First-principles data

La10Ge3Sb3 in #189 was studied in DFT-r2SCAN, where its net moment equals 0.40 μB/atom.

Fe3Ir2 in #12 was studied in DFT-r2SCAN, where its net moment equals 0.00 μB/atom.